First-principles data

Ta5Nb2W5 (C2/m); DFT (r2SCAN); net magnetic moment: 0.00 μB/formula unit
germanium tetrafluoride (I-43m); r²SCAN+rVV10; total spin moment: 0.00 μB per formula unit
HoAg2Tl (Fm-3m); DFT-PBEsol (remark: 4f moments left out); net moment per formula unit: 0.00 μB
rubidium manganese bromide (P63/mmc); HISS (remark: not the ground state); net moment: 5.0 μB per formula unit
TmHfS (Pnma); DFT (r2SCAN) (remark: 4f moments left out; the magnetic order is undecided); net moment per formula unit: 0.28 μB
TiWBr6 (P42/m); r²SCAN+U (remark: the magnetic order is undecided); total spin moment per formula unit: 4.0 μB
RbCuSb2Se4 (Cmcm); r²SCAN+rVV10; total spin moment per formula unit: 0.00 μB
Y3CuGe2 (Pnma); r²SCAN+rVV10; total magnetic moment: 0.00 μB/formula unit